formula & space group & theory & result \\
\hline
CsTl4F5 & I-4 & PBE & unit-cell volume 513.0 Å³; number of formula units Z 2; volume per atom 25.65 Å³ \\
Ag6ZrSnSe8 & Amm2 & PET-OMat-S (machine-learned potential) & unit-cell volume (Z = 2) 892.4 Å³; volume per atom 27.89 Å³ \\
Hg$_{2}$Ti$_{5}$O$_{12}$ & P$\bar{4}$ & PBE & unit-cell volume (19 atoms) 897.4 Å³ \\
BaY$_{2}$O$_{4}$ & Fd$\bar{3}$m & LDA & unit-cell volume (Z = 8) 940.5 Å³; volume per atom 16.80 Å³ \\
Heusler Co2MnGa & Fm-3m & PBEsol & unit-cell volume 178.8 Å³; number of formula units Z 4 \\
Sc4GeO8 & C2/m & SevenNet-l3i5+D3(BJ) (machine-learned potential) & unit-cell volume (Z = 2) 313.3 Å³; volume per atom 12.05 Å³ \\
Li$_{2}$ZnVO$_{4}$ & P$\bar{6}$m2 & PBE & unit-cell volume (8 atoms) 83.22 Å³ \\
V3CS & Cmcm & r2SCAN & unit-cell volume (20 atoms) 224.6 Å³ \\
CH$_{4}$Co$_{2}$O$_{7}$P$_{2}$ & C2/c & r2SCAN+rVV10 & unit-cell volume 1304 Å³; number of atoms in the cell 128; volume per atom 10.19 Å³ \\
NiIn & P6$_{3}$/mmc & SevenNet-l3i5 (machine-learned potential) & unit-cell volume (Z = 2) 71.31 Å³ \\
Ti$_{2}$Co$_{3}$Ir$_{3}$ & R$\bar{3}$m & HSE06 & unit-cell volume (hexagonal axes, Z = 3) 307.1 Å³ \\
Sn$_{3}$Si$_{5}$ & Cm & PET-OMat-S (machine-learned potential) & unit-cell volume (32 atoms) 817.0 Å³ \\
Y$_{2}$MgHfTe$_{6}$ & P$\bar{3}$1m & r2SCAN+rVV10 & unit-cell volume 633.0 Å³; number of formula units Z 2 \\
Ni$_{3}$AuIn$_{4}$ & Im$\bar{3}$m & MACE-MPA-0 (machine-learned potential) & unit-cell volume (Z = 2) 272.8 Å³ \\
CuAgGe$_{2}$P$_{2}$S$_{2}$ & Pm & r2SCAN & unit-cell volume (Z = 1) 161.1 Å³; volume per atom 20.14 Å³ \\
PtZn$_{3}$ & P$\bar{6}$m2 & PBEsol & unit-cell volume (Z = 1) 57.06 Å³; volume per atom 14.26 Å³ \\
MoSn3As6 & P21 & r2SCAN+rVV10 & unit-cell volume (Z = 8) 1930 Å³ \\
In$_{5}$P$_{2}$As$_{3}$ & R3m & PBEsol & unit-cell volume (hexagonal axes) 811.6 Å³; number of formula units Z 3 \\
LaSH & P$\bar{6}$m2 & HSE06 & unit-cell volume (3 atoms) 54.40 Å³; volume per atom 18.13 Å³ \\
Ga$_{2}$AlAs$_{3}$ & I$\bar{4}$m2 & r2SCAN & unit-cell volume 273.5 Å³; number of atoms in the cell 12 \\
K$_{2}$AgAuS$_{2}$ & C2/m & PET-MAD-S 1.6 (machine-learned potential) & unit-cell volume (Z = 2) 324.4 Å³; volume per atom 27.03 Å³ \\
Ni$_{2}$IrO$_{5}$ & P$\bar{1}$ & HSE06 & unit-cell volume 168.0 Å³; number of atoms in the cell 16 \\
ScHf$_{2}$Zr$_{2}$ & C2/m & PET-OMAD-S (machine-learned potential) & unit-cell volume 219.4 Å³; number of formula units Z 2 \\
wurtzite ZnTe & P6$_{3}$mc & r2SCAN & unit-cell volume (4 atoms) 114.4 Å³; volume per atom 28.59 Å³ \\
YScSi$_{2}$O$_{7}$ & C2 & MACE-MPA-0 (machine-learned potential) & unit-cell volume (22 atoms) 275.8 Å³ \\
Cd$_{6}$HgTe$_{7}$ & R3m & Stillinger-Weber (force field) & unit-cell volume (hexagonal axes, Z = 3) 1426 Å³ \\
MgPd3Sn & C2/c & r2SCAN & unit-cell volume (20 atoms) 325.6 Å³ \\
AsOF & Pnma & SevenNet-0+D3(BJ) (machine-learned potential) & unit-cell volume (Z = 4) 173.3 Å³ \\
TaSb$_{2}$ & C2/m & PET-OMAD-S (machine-learned potential) & unit-cell volume 265.7 Å³; number of atoms in the cell 12; volume per atom 22.15 Å³ \\
YbCuAs$_{2}$ & P4/nmm & r2SCAN & unit-cell volume 147.8 Å³; number of formula units Z 2 \\
Heusler MnRu$_{2}$Sb & - & r2SCAN & unit-cell volume (16 atoms) 238.9 Å³; volume per atom 14.93 Å³ \\
Bi$_{2}$Si$_{3}$O$_{9}$ & P6$_{3}$/m & SevenNet-0+D3(BJ) (machine-learned potential) & unit-cell volume (28 atoms) 386.9 Å³ \\